Simulation summary

At the DFT-r2SCAN level, tetragonal LiSnP [P4/nmm, #129] shows a net magnetic moment per f.u. of 0.00 Bohr magnetons.